{"compound": "Al2BeO4", "space_group": "Pnma", "method": "PET-OMATPES (a learned potential that was trained on r2SCAN), at its own relaxed structure and not DFT's", "volume of the conventional unit cell (Z = 4) [Å³]": 227.1}
{"compound": "BaSbF", "space_group": "Imm2", "method": "rev-vdW-DF2", "unit cell volume (12 atoms) [Å³]": 345.4}
{"compound": "Ga3Pt2Ca2Ge", "space_group": "Cm", "method": "r²SCAN", "unit cell volume [Å³]": 301.8, "number of formula units Z": 2, "volume per atom [Å³]": 18.86}
{"compound": "4H-Ag", "space_group": "P6_3/mmc", "method": "PET-OMat-S (machine-learned potential)", "conventional cell volume [Å³]": 71.33, "number of atoms in the cell": 4}
{"compound": "Ga2AlPAs2", "space_group": "Imm2", "method": "GGA-PBE", "volume of the conventional unit cell (12 atoms) [Å³]": 272.2}
{"compound": "LuNaRb2Cl6", "space_group": "I4/m", "method": "GGA-PBE", "unit cell volume (20 atoms) [Å³]": 606.4}
{"compound": "AlGa2P2Sb", "space_group": "I-4m2", "method": "PET-OMAD-S (machine-learned potential)", "cell volume V (12 atoms) [Å³]": 273.0, "volume per atom [Å³]": 22.75}
{"compound": "Mo5Ti", "space_group": "P2/m", "method": "EAM (force field)", "volume of the conventional unit cell [Å³]": 95.55, "number of formula units Z": 1}
{"compound": "wurtzite MnTe", "method": "r²SCAN", "remark": "not the ground state", "volume of the unit cell (Z = 2) [Å³]": 129.9}
{"compound": "brownmillerite GaScSr2O5", "method": "r²SCAN", "conventional cell volume [Å³]": 510.1, "number of formula units Z": 4, "volume per atom [Å³]": 14.17}
{"compound": "Mn2Ni5Cu", "space_group": "I4/mmm", "method": "r²SCAN", "volume of the conventional unit cell (16 atoms) [Å³]": 181.0}
{"compound": "L12 AlFe3", "method": "r²SCAN", "unit cell volume [Å³]": 48.36, "number of atoms in the cell": 4, "volume per atom [Å³]": 12.09}
{"compound": "Dy2O3", "space_group": "Ia-3", "method": "HSE", "unit cell volume [Å³]": 1190, "number of atoms in the cell": 80}
{"compound": "InLa2CaS", "space_group": "P4/mmm", "method": "r2SCAN+D3(BJ)-ATM", "cell volume (5 atoms) [Å³]": 160.2, "volume per atom [Å³]": 32.04}
{"compound": "CuGaCl4", "space_group": "C2221", "method": "r²SCAN", "volume of the conventional unit cell (Z = 4) [Å³]": 611.3, "volume per atom [Å³]": 25.47}
{"compound": "Cu2O", "space_group": "Fd-3m", "method": "GGA-PBEsol", "unit cell volume [Å³]": 581.7, "number of formula units Z": 8}
{"compound": "GdNa3I2Br4", "space_group": "C2", "method": "r2SCAN+rVV10", "cell volume [Å³]": 661.2, "number of formula units Z": 2}
{"compound": "Sn2GeSi9", "space_group": "P3m1", "method": "SCAN", "unit cell volume (Z = 1) [Å³]": 268.0}
{"compound": "C15H16N2O3", "space_group": "P-1", "method": "r2SCAN+rVV10", "unit-cell volume (Z = 2) [Å³]": 640.1, "volume per atom [Å³]": 8.890}
{"compound": "Pd3PtGe2Si2", "space_group": "Amm2", "method": "r²SCAN", "cell volume V (16 atoms) [Å³]": 240.8}
{"compound": "NbSi4C5", "space_group": "Imm2", "method": "PET-OMAD-S (machine-learned potential)", "unit cell volume (20 atoms) [Å³]": 221.6}
{"compound": "CsCl-type InPd", "method": "GGA-PBEsol", "cell volume V [Å³]": 34.23, "number of atoms in the cell": 2}
{"compound": "CuBTe2", "space_group": "I-42d", "method": "r2SCAN+rVV10", "unit-cell volume [Å³]": 341.9, "number of atoms in the cell": 16}
{"compound": "Ru3Ir", "space_group": "Pmmn", "method": "GGA-PBEsol", "unit-cell volume [Å³]": 107.8, "number of formula units Z": 2}
{"compound": "CrCoCuF6", "space_group": "P-31c", "method": "r2SCAN+U", "unit cell volume (18 atoms) [Å³]": 214.0}
{"compound": "PaRb2Br4Cl2", "space_group": "C2/m", "method": "r2SCAN+rVV10", "unit cell volume (Z = 2) [Å³]": 608.2}
{"compound": "GaLa2N3", "space_group": "C2/c", "method": "r²SCAN", "unit cell volume (Z = 8) [Å³]": 747.8}
{"compound": "Zn5Au3Ag", "space_group": "P6_3/mcm", "method": "r²SCAN", "volume of the conventional unit cell (18 atoms) [Å³]": 281.9}
{"compound": "Cd2SeS", "space_group": "R3m", "method": "GGA-PBE", "unit-cell volume (hexagonal axes) [Å³]": 334.9, "number of atoms in the cell": 12, "volume per atom [Å³]": 27.91}
{"compound": "beta-Ga2Se3", "space_group": "Cc", "method": "vdW-DF3-opt2", "volume of the conventional unit cell (Z = 4) [Å³]": 497.2}
{"compound": "PdK2Se10", "space_group": "Pbam", "method": "r²SCAN", "volume of the conventional unit cell [Å³]": 1585, "number of formula units Z": 4}
{"compound": "InAlSn4N2", "space_group": "P-6m2", "method": "LDA", "unit cell volume [Å³]": 154.3, "number of formula units Z": 1}